rhombohedral In6AlN5As2 in No. 160 was studied in PET-OMat-S (machine-learned potential), where its unit cell volume (hexagonal axes, 42 atoms) equals 771.9 Å³.
AuCu6Ga in Amm2 was studied in PET-MAD-S 1.6 (machine-learned potential), where its unit cell volume equals 202.7 Å³ and its number of atoms in the cell equals 16.
Within PBEsol+D3, MgPb3I8 in P2/m is found to have a unit cell volume of 461.4 Å³, a number of atoms in the cell of 12 and a volume per atom of 38.45 Å³.
Within CHGNet 0.3.0 (machine-learned potential), trigonal magnesium zinc oxide MgZn2O3 in No. 156 is found to have a unit cell volume of 148.1 Å³ and a number of formula units Z of 2.
chalcopyrite MgSiAs2 was studied in PET-MAD-S 1.6 (machine-learned potential), where its unit cell volume (16 atoms) equals 375.4 Å³.
cubic Mg3HgPo4 in No. 215 was studied in r2SCAN+rVV10, where its unit cell volume equals 294.4 Å³ and its number of formula units Z equals 1.
tetragonal LiReSn4 intermetallic in No. 140 was studied in DFT-r2SCAN, where its unit cell volume equals 510.2 Å³ and its number of atoms in the cell equals 24.
Within DFT-PBEsol, SiGe in R-3m is found to have a unit cell volume (hexagonal axes) of 255.8 Å³, a number of atoms in the cell of 12 and a volume per atom of 21.32 Å³.
Within DFT-r2SCAN, triclinic thallium molybdenum oxide Tl4Mo5O17 in No. 2 is found to have a unit cell volume of 853.8 Å³ and a number of atoms in the cell of 52.
Within DFT-r2SCAN, rhombohedral TlIO3 in No. 160 is found to have a unit cell volume (hexagonal axes) of 278.4 Å³ and a number of atoms in the cell of 15.
Within DFT-r2SCAN, elpasolite-type Cs2AgInF6 is found to have a unit cell volume (Z = 4) of 742.8 Å³.
Within HSE06+D3(BJ), triclinic AgSb2Br12 in No. 2 is found to have a unit cell volume (Z = 1) of 444.6 Å³.